| formula | symmetry | theory | closest Ag–Cl contact distance [Å] | closest Tl–Cl contact distance [Å] | closest Sr–Cl contact distance [Å] |
|---|---|---|---|---|---|
| TlAg2SrCl8 | P2/m | r²SCAN+rVV10 | 2.58 | 2.58 | 2.86 |